rhombohedral PtY$_{8}$As$_{3}$Te$_{4}$ in R$\bar{3}$m by r2SCAN+rVV10 -> V/N 26.9 Å3/atom
rhombohedral CoFe$_{3}$Si$_{4}$ in R3, double counting: fixed, bands: r2scan, kelvin: 600 by r2SCAN+DMFT at 600 K with a fixed double counting -> DMFT magnetic-ion character of the band-edge states (lesser of the two edge values, 0 if there is no gap or a broad band defines it) 0.00 %
Rb3MnH5 in I4/mcm by r2SCAN (remark: without LO-TO splitting) -> highest phonon wavenumber at q = 0 (without LO–TO splitting) 1398 1/cm
glassy HfSiO$_{4}$, Co$_{Si}$ by HSE06 (remark: this method missed its lab check; a learned potential made the glass; only 3 of 6 sites gave a value; often inside a band) -> spread (1σ) across sites of the vertical defect level above E$_{v}$ for charge -2 to -3 0.34 eV